First-principles data

[r²SCAN+rVV10] film of P2₁/m TaSe₃(10-1) on P4₂/mbc PdSe(100) (remark: this method failed a lab check: work of separation): work of separation = 0.60 J/m²
[r²SCAN+rVV10] film of Fm-3m Ca(111) on P2₁2₁2₁ BaSiO₃(001) (remark: this method failed a lab check: work of separation): work of separation = 0.656 J/m²
[r²SCAN+rVV10] Re(0001)/LiYF₄(112) (scheelite type) stack (remark: this method failed a lab check: a work of adhesion's change between two substrates): work of separation = 0.590 J/m², work of adhesion (at most twice the metal's surface energy) = 0.595 J/m², contact angle = 145 degrees
[r²SCAN+rVV10] film of Im-3m Na(110) on I4/mcm Mo₅Ge₃(110), lattice match 3: work of separation = 1.44 J/m², shortest distance across = 2.79 Å, contact potential = -1.92 eV
[r²SCAN+rVV10] TiN(001)/ZrN(001) (rock salt type) stack: work of separation = 1.40 J/m², work of adhesion (at most twice the metal's surface energy) = 1.40 J/m², contact angle = 102 degrees, spacing = 2.52 Å
[r²SCAN+rVV10] Sb(0001)/Ti-ended Ti₂SnC(0001) (211 MAX type) stack: work of separation = 2.14 J/m², contact angle = 0 degrees, spacing = 2.31 Å
[r²SCAN+rVV10] P42/mnm MgF2(110) on F-43m GaN(110): work of separation = 0.572 J/m², shortest distance across = 1.97 Å, interface dipole = 0.704 eV
[r²SCAN+rVV10] film of F-43m TbNiSb(110) on P2₁/m HfSe₃(001): work of separation = 1.28 J/m², shortest distance across = 2.41 Å